DFT results

| Crystal | Space group | System | Theory | Remark | Result | measured |
|---|---|---|---|---|---|---|
| Zn₅Ag | P6̄2m, #189 | - | DFT-PBEsol | - | density of states within about 0.2 eV of the Fermi level 0.156 states/eV per atom; shear modulus (Hill average) 52.00 GPa; Young's modulus (Hill average) 133.6 GPa; elastic constant C11 164.4 GPa; elastic constant C13 80.12 GPa; elastic constant C33 166.7 GPa | - |
| WTaC₂(112̄0) surface | P6̄m2, #187 | 5.9 Å film | DFT-HSE06 | - | density of states within about 0.2 eV of the Fermi level 0.456 states/eV per atom | - |
| Fe3TlGe2 | P6/mmm | - | DFT (LDA) | not the ground state | density of states within about 0.2 eV of the Fermi level 0.811 states/eV per atom; spin polarisation near the Fermi level -54.75 %; largest spin moment on one atom 1.461 μB | - |
| Cu₃Ag₂Pt | P2/m, #10 | - | DFT-HSE06 | - | density of states within about 0.2 eV of the Fermi level 0.231 states/eV per atom | - |
| Zn₃AuPt₂ | P4/mmm, #123 | - | DFT-r2SCAN | - | density of states within about 0.2 eV of the Fermi level 0.247 states/eV per atom | - |
| Au₃Pt | C2/m, #12 | - | DFT (LDA) | - | density of states within about 0.2 eV of the Fermi level 0.404 states/eV per atom; mean Fermi velocity 7.536 10⁵ m/s | - |
| B2 PdMn | - | +1.2% biaxial strain in the (001) plane | OFR2 | not the ground state | density of states within about 0.2 eV of the Fermi level 0.442 states/eV per atom; mean Fermi velocity 5.921 10⁵ m/s; spin polarisation near the Fermi level -42.69 %; largest spin moment on one atom 3.996 μB; mean in-plane stress, positive in tension -1.469 GPa | unstrained PdMn (P4/mmm): ordered moment = 4.4 μB (for Mn, neutron diffraction) |
| PtGdLiGe₂ | I4̄m2, #119 | - | DFT-PBEsol | - | density of states within about 0.2 eV of the Fermi level 0.384 states/eV per atom; spin polarisation near the Fermi level -13.03 %; shear modulus (Hill average) 54.25 GPa; Young's modulus (Hill average) 138.9 GPa; elastic constant C11 155.7 GPa; elastic constant C12 62.37 GPa | - |
| Co₂Ir(112̄0) surface | P6̄m2, #187 | 7.8 Å film | DFT-HSE06 | not the ground state | density of states within about 0.2 eV of the Fermi level 0.254 states/eV per atom | - |
| Sc4Co2Cu | R-3m | - | DFT-r2SCAN | - | density of states within about 0.2 eV of the Fermi level 0.642 states/eV per atom | - |
| HfGe₂ (hafnium digermanide) | P6₂22, #180 | on the lattice of TaGe2 | r2SCAN-L | - | density of states within about 0.2 eV of the Fermi level 0.347 states/eV per atom | - |
| Ga2Te3 | Fmm2 | - | DFT (LDA) | - | density of states within about 0.2 eV of the Fermi level 0.475 states/eV per atom | - |